crystal & symmetry & functional & spin contribution to the magnetization [T] \\
\hline
orthorhombic VFeNiRh & Pmmm & r2SCAN+SOC & 0.42 \\
tetragonal CoNi6Zn & P4/mmm & r2SCAN+SOC & 0.77 \\